- Ti(TeO3)2 [P21]: r2SCAN+rVV10 cell volume (Z = 2) 250.9 Å³
- Y5Mg4Al4 [I4/m]: DFT-r2SCAN cell volume (Z = 2) 647.9 Å³
- ordered Cd0.2Zn0.8Te [Cm]: bond-order (force field) unit cell volume (20 atoms) 571.8 Å³, volume per atom 28.59 Å³
- In3AlSb3As [Pmmm]: SevenNet-0 (machine-learned potential) volume of the unit cell 212.0 Å³, number of formula units Z 1
- tantalum trialuminide [Fm-3m]: MACE-MPA-0 (machine-learned potential) conventional cell volume 259.0 Å³, number of formula units Z 4
- SbBN2 [R3m]: DFT-PBEsol cell volume (hexagonal axes, 12 atoms) 126.4 Å³, volume per atom 10.53 Å³
- Ca2Al3GaTe8 [C2]: DFT-r2SCAN unit cell volume 968.5 Å³, number of formula units Z 2, volume per atom 34.59 Å³
- Ag2CuSbTe4 [I-42m]: DFT-r2SCAN conventional cell volume 501.0 Å³, number of formula units Z 2, volume per atom 31.31 Å³
- Ca6As3O [Cmc21]: r2SCAN+rVV10 unit cell volume 1085 Å³, number of formula units Z 4, volume per atom 27.12 Å³
- NaMnTiI6 [P312]: r2SCAN+U+rVV10 unit cell volume 319.0 Å³, number of formula units Z 1, volume per atom 35.44 Å³
- Ga3Li [Pm-3m]: DFT (LDA) unit cell volume 62.11 Å³, number of atoms in the cell 4
- RbCu3TeSe [P3m1]: DFT-HSE06 volume of the unit cell (6 atoms) 187.6 Å³, volume per atom 31.27 Å³